PBEsol+DMFT gives the titanium cobalt silicide TiCoSi [#189] an electronic specific heat coefficient of 7.485 mJ/(mol K²).

DFT-r2SCAN predicts that the Ba-Sr-Au compound Ba12SrAu7 [#148] has a distance to the convex hull of 15 meV per atom, a cohesive energy E_c of 3.08 eV/atom, a density of states at the Fermi level of 0.75 per eV per atom, a bare electronic specific heat coefficient γ of 35.6 mJ/(mol K²), a density ρ of 5.43 g/cm3 and a heat of formation with spin-orbit effects included of -0.570 eV/atom.

PBEsol+DMFT gives the Ru-Rh compound RuRh [#164] an electronic specific heat coefficient of 6.078 mJ/(mol K²).

r2SCAN+U gives the strontium copper iron oxide Sr4CuFe3O12 [#229] a distance to the convex hull of 39 meV per atom, a density of states at the Fermi level of 0.28 per eV per atom, a bare electronic specific heat coefficient γ of 13.2 mJ/(mol K²) and a density ρ of 5.68 g/cm3.

PBEsol+DMFT predicts that the (10-10) surface of CoPd [P-3m1] (4.6 Å film) has an electronic specific heat coefficient of 65.02 mJ/(mol K²).

Measurements on Ta0.5Nb0.5 (alloy, Im-3m) find a Sommerfeld coefficient of 6.3 mJ/(mol K²). DFT-r2SCAN gives ordered Ta0.5Nb0.5 [#65] a distance to the convex hull of 9 meV per atom, a cohesive energy E_c of 7.19 eV/atom, a density of states at the Fermi level of 1.34 per eV per atom, a bare electronic specific heat coefficient γ of 3.16 mJ/(mol K²), a density ρ of 12.6 g/cm3 and a heat of formation with spin-orbit effects included of 0.001 eV/atom.

PBEsol+DMFT gives Ta2NiAs [P21/m] (+1% biaxial strain in the (100) plane) an electronic specific heat coefficient of 5.104 mJ/(mol K²).

DFT-r2SCAN predicts that the actinium zinc silicide Ac2Zn6Si3 [#189] has a distance to the convex hull of 12 meV per atom, a cohesive energy E_c of 3.12 eV/atom, a density of states at the Fermi level of 0.10 per eV per atom, a bare electronic specific heat coefficient γ of 2.5 mJ/(mol K²), a density ρ of 7.14 g/cm3 and a heat of formation with spin-orbit effects included of -0.404 eV/atom.

DFT-r2SCAN gives the rhodium zinc silicide Rh6Zn5Si [#71] a distance to the convex hull of 0.0 meV per atom, a cohesive energy E_c of 4.32 eV/atom, a density of states at the Fermi level of 0.34 per eV per atom, a bare electronic specific heat coefficient γ of 9.5 mJ/(mol K²) and a density ρ of 10.26 g/cm3.

PBEsol+DMFT gives FeCoPd2P2 [P-4m2] an electronic specific heat coefficient of 10.338 mJ/(mol K²).

PBEsol+DMFT gives a (010) slab of Hf-V-Zn compound Hf6VZn5 [#65] (6.9 Å thick) an electronic specific heat coefficient of 36.25 mJ/(mol K²).

DFT-r2SCAN gives SrBiO2I [#63] a heat capacity at constant volume (50 K) of 43.5 J/(mol K), a heat capacity at constant volume (100 K) of 70.5 J/(mol K), a heat capacity at constant volume (200 K) of 99.0 J/(mol K), a heat capacity at constant volume (298 K) of 110.5 J/(mol K), a heat capacity at constant volume (600 K) of 120.5 J/(mol K) and a heat capacity at constant volume (1000 K) of 123.0 J/(mol K).

r2SCAN+U predicts that the sodium ytterbium iron oxide NaYbFeO3 [#12] has a distance to the convex hull of 37 meV per atom, a density of states at the Fermi level of 0.35 per eV per atom, a bare electronic specific heat coefficient γ of 4.98 mJ/(mol K²), a density ρ of 6.98 g/cm3 and a heat of formation with spin-orbit effects included of -2.411 eV/atom.

DFT-r2SCAN gives the scandium iridium antimonide ScIrSb [#216] a distance to the convex hull of 0.0 meV per atom, a cohesive energy E_c of 5.54 eV/atom, a density of states at the Fermi level of 0.82 per eV per atom, a bare electronic specific heat coefficient γ of 5.79 mJ/(mol K²), a density ρ of 9.49 g/cm3 and a heat of formation with spin-orbit effects included of -0.957 eV/atom.

DFT-r2SCAN gives the Cu-Zn-Ga compound CuZn2Ga [#123] a distance to the convex hull of 97 meV per atom, a cohesive energy E_c of 2.41 eV/atom, a density of states at the Fermi level of 0.27 per eV per atom, a bare electronic specific heat coefficient γ of 2.52 mJ/(mol K²) and a density ρ of 7.76 g/cm3.

DFT-r2SCAN predicts that the strontium lanthanum gold silicide SrLaAuSi3 [#69] has a distance to the convex hull of 0.0 meV per atom, a cohesive energy E_c of 4.66 eV/atom, a density of states at the Fermi level of 0.42 per eV per atom, a bare electronic specific heat coefficient γ of 5.94 mJ/(mol K²), a density ρ of 6.14 g/cm3 and a heat of formation with spin-orbit effects included of -0.812 eV/atom.